compound, symmetry, system, functional, result
Li₂C₂O₄, P2₁/c, "gap: HSE06, wavelength: 589, thickness: 500", r2SCAN with independent particles and HSE06's gap, polarization-dependent absorption edge shift 0.19 eV; α(589 nm) 0.00 per μm; photovoltaic efficiency limit for an absorber thickness of 500 nm 0.0 %; high-frequency dielectric constant ε∞ in the independent-particle approximation 2.69; Abbe number (νd) 48.0
Ca₂TiWO₆, P2₁/c, -, r2SCAN+U with independent particles and r2SCAN+U's gap, polarization-dependent absorption edge shift 0.08 eV; high-frequency dielectric constant ε∞ in the independent-particle approximation 6.74; α(589 nm) 43.10 per μm